| formula | symmetry | theory | result |
|---|---|---|---|
| Na3VO4 | Pmn21, orthorhombic | HSE06, without spin-orbit coupling | computed absorber energy bandgap (Eg) in the photodiode 5.75 eV |
| Ba2ZnAl | P4/mmm, tetragonal | PET-OMat-S (machine-learned potential) | isotropic shear modulus μ (Hill approximation) 13.60 GPa; Hill-averaged Young's modulus 33.73 GPa; elastic stiffness constant C11 43.56 GPa; elastic stiffness constant C12 4.52 GPa; elastic stiffness constant C13 16.33 GPa; elastic stiffness constant C33 33.25 GPa |
| Ba3GaN3 | C2/m, monoclinic | r²SCAN | formation energy per atom -0.63 eV/atom |
| IrTeSe | P3m1, trigonal | r2SCAN+rVV10 | optical absorption per unit volume of a small spherical particle in water between 400 and 700 nm 14 μm²/μm³; optical absorption per unit volume of a small spherical particle in water between 700 and 1350 nm 7.9 μm²/μm³ |